Co3Ir7 (C2/m) by r2SCAN meta-GGA => shear modulus 173 GPa, Young's modulus 435 GPa
C12H14N6Ni (P-1) by r2SCAN+rVV10 shifted to the HSE06 gap => refractive index at 589 nm (at 30° from b) 1.56, refractive index at 589 nm (at 46° from a) 1.83, refractive index at 589 nm (at 48° from c) 1.86
BaSrZn2Sn2 (P-3m1) by rev-vdW-DF2 => volume 29.4 Å³/atom
Zn2V4O9 (P-1), double counting: fixed, bands: r2scan, kelvin: 600 by r2SCAN+DMFT at 600 K with a fixed double counting, paramagnetic => paramagnet's gap by DMFT 0.0 eV, paramagnet's largest lasting local moment along one axis by DMFT 1.63 μB, largest instantaneous local moment along one axis by DMFT 2.01 μB